DFT results

At the WC level, rock-salt BaO shows a calculated band gap of 1.9 eV. When it is measured, the band gap is 4.0 eV (rocksalt).

According to r²SCAN+rVV10 shifted to the HSE06 gap, monoclinic Na3Ce2AcTe6 (space group C2/m, no. 12) has a calculated onset above band gap of 1.22 eV, an onset of direct absorption at 10 per μm of 3.74 eV, a direct absorption at 589 nm of 0.00 per μm and an efficiency of an ideal solar cell 0.5 μm thick by direct absorption of 4.5 %.